{"formula": "CdHgS2", "sg": "P3m1", "case": "-3.6% biaxial strain in the (10-10) plane", "xc": "r2SCAN", "energy relative to the unstrained cell [meV/atom]": 15.72, "mean in-plane stress, positive in tension [GPa]": -2.571}
{"formula": "ordered Hg0.25Zn0.75Te", "sg": "P3m1", "case": "(11-20)-plane biaxial strain: +1.5%", "xc": "PBE", "energy relative to the unstrained cell [meV/atom]": 3.237, "mean in-plane stress, positive in tension [GPa]": 1.109}
{"formula": "CaF2", "sg": "Fm-3m", "case": "(001)-plane biaxial strain: -3%", "xc": "r2SCAN", "remark": "doubtful: it includes the strain energy of another functional's geometry", "energy relative to the unstrained cell [meV/atom]": 16.62}
{"formula": "CdCl2-type CdBr2", "case": "uniaxial [11-20] strain of +3%", "xc": "r²SCAN+D3(BJ)", "energy relative to the unstrained cell [meV/atom]": 2.921, "uniaxial stress, positive in tension [GPa]": 1.146}
{"formula": "Al2PAs", "sg": "P-4m2", "case": "+3% biaxial strain in the (001) plane", "xc": "RPBE", "energy relative to the unstrained cell [meV/atom]": 13.68, "mean in-plane stress, positive in tension [GPa]": 3.141}
{"formula": "CdO", "sg": "Fm-3m", "case": "ε_biax = +1.5% in the (111) plane, all other strains zero", "xc": "PBE+D3(BJ)", "energy relative to the unstrained cell [meV/atom]": 5.482, "mean in-plane stress, positive in tension [GPa]": 4.156}
{"formula": "SiO2", "sg": "P6_222", "case": "(10-10)-plane biaxial strain: -2.4%", "xc": "rigid-ion Morse (force field)", "energy relative to the unstrained cell [meV/atom]": 10.86, "mean in-plane stress, positive in tension [GPa]": -5.290}
{"formula": "Lu", "sg": "P6_3/mmc", "case": "+2% [0001] uniaxial strain, lateral dimensions fixed", "xc": "PET-OMAD-S (machine-learned potential)", "energy relative to the unstrained cell [meV/atom]": 3.238, "uniaxial stress, positive in tension [GPa]": 1.887}